We ran r²SCAN+rVV10 on Li2Sr4Ca7Si4S14 in P-3m1, #164 and found that its cell volume V is 714.6 Å³ and its number of atoms in the cell is 31.
When WNi3Mg2 in P4/mmm, #123 is calculated with optB88-vdW, the cell volume V is 81.73 Å³ and the number of atoms in the cell is 6.
We ran r²SCAN on MgPt(BO3)2 in R-3 and found that its cell volume V (hexagonal axes) is 276.6 Å³ and its number of atoms in the cell is 30.
We ran GGA-PBEsol on Pu2Pt2Sn in P4/mbm and found that its cell volume V (Z = 2) is 214.9 Å³.
When Sc4MgRh5 in P4/mmm is calculated with r²SCAN, the cell volume V is 161.6 Å³, the number of atoms in the cell is 10 and the volume per atom is 16.16 Å³.
We ran r²SCAN on Zn2Pb2As3P in R3m, #160 and found that its cell volume V (hexagonal axes, 24 atoms) is 621.2 Å³ and its volume per atom is 25.88 Å³.
When In2SeS in P2_1/m, #11 is calculated with PBE+D3(BJ), the cell volume V is 195.4 Å³, the number of formula units Z is 2 and the volume per atom is 24.42 Å³.
We ran r²SCAN+rVV10 on HfPtSb in F-43m, #216 and found that its cell volume V (Z = 4) is 259.2 Å³ and its volume per atom is 21.60 Å³.
We ran r²SCAN on RbTlIn6Ga4O16 in P2/m, #10 and found that its cell volume V is 353.6 Å³, its number of atoms in the cell is 28 and its volume per atom is 12.63 Å³.
When LaMnSi2 in Cmcm, #63 is calculated with SevenNet-l3i5 (machine-learned potential), the cell volume V is 297.1 Å³ and the number of atoms in the cell is 16.
We ran PET-OMat-S (machine-learned potential) on Sc2SiS in R-3m, #166 and found that its cell volume V (hexagonal axes) is 229.5 Å³ and its number of atoms in the cell is 12.
We ran DFT-LDA on SnSiO4 in Cmmm, #65 and found that its cell volume V (12 atoms) is 117.4 Å³ and its volume per atom is 9.787 Å³.
When Li2La2Pr4Ga in Amm2, #38 is calculated with r²SCAN, the cell volume V (18 atoms) is 579.2 Å³.
When Ni13Pd5In6N4 in P4/mmm is calculated with r²SCAN, the cell volume V (Z = 1) is 350.3 Å³.
We ran r²SCAN+rVV10 on Bi3Al5O12 in Ia-3d, #230 and found that its cell volume V (Z = 8) is 1834 Å³ and its volume per atom is 11.46 Å³.
When Ga4AlPAs4 in R3m, #160 is calculated with HSE, the cell volume V (hexagonal axes) is 672.7 Å³ and the number of formula units Z is 3.
When WP in P63mc is calculated with GGA-PBEsol, the cell volume V (Z = 2) is 63.45 Å³ and the volume per atom is 15.86 Å³.
When InGaAsN in I2_12_12_1, #24 is calculated with GGA-PBEsol, the cell volume V (16 atoms) is 294.1 Å³ and the volume per atom is 18.38 Å³.
When SiC3 in Fmm2, #42 is calculated with PET-OMat-S (machine-learned potential), the cell volume V is 136.0 Å³, the number of atoms in the cell is 16 and the volume per atom is 8.498 Å³.
We ran r²SCAN+rVV10 on C17H18N2O in P-1, #2 and found that its cell volume V (Z = 2) is 677.9 Å³.
When CaCuO2 in P4/mmm is calculated with PW91, the cell volume V is 48.00 Å³ and the number of formula units Z is 1.
We ran PET-MAD-S 1.6+D3(BJ) (machine-learned potential) on Li4V4Os4Sn3Pb in P-43m, #215 and found that its cell volume V is 236.7 Å³ and its number of atoms in the cell is 16.
When SrMg3C8 in Cm, #8 is calculated with r²SCAN, the cell volume V is 333.8 Å³, the number of atoms in the cell is 24 and the volume per atom is 13.91 Å³.
When θ-TaN in P-6m2 is calculated with rSCAN, the cell volume V (Z = 1) is 21.50 Å³.